Calculated properties

crystal & symmetry & method & width of hyperbolic range [eV] & mean interband ε2 from 800 to 2500 nm \\
\hline
orthorhombic Ta$_3$Ru & #71 & r²SCAN & 0.00 & 46 \\
tetragonal ScRu$_2$Ga & #123 & r²SCAN & 0.00 & 25 \\